Simulation summary

r²SCAN run on orthorhombic ZnSiN2 (Pna21) finished: electronic contribution to the dielectric constant from r2SCAN = 4.79
r²SCAN run on ordered AlSb₀.₁₂₅As₀.₈₇₅ (F4̄3m, cubic) finished: electronic contribution to the dielectric constant from r2SCAN = 8.53
r²SCAN run on wurtzite beryllium monosulfide (P6₃mc, hexagonal) finished: electronic contribution to the dielectric constant from r2SCAN = 4.95
r²SCAN run on Ti₃Sn₇O₂₀ (Cmmm, orthorhombic) finished: electronic contribution to the dielectric constant from r2SCAN = 4.77
r²SCAN run on SnWO4 (P213) finished: electronic contribution to the dielectric constant from r2SCAN = 4.01
r²SCAN run on Zn₂AsN₃ (Cmc2₁, orthorhombic) finished: electronic contribution to the dielectric constant from r2SCAN = 5.74
r²SCAN run on AgAuGa₂Te₄ (I4̄, tetragonal) finished: electronic contribution to the dielectric constant from r2SCAN = 12.65
r²SCAN run on NaCuHf₂Se₅ (Cmcm, orthorhombic) finished: electronic contribution to the dielectric constant from r2SCAN = 8.45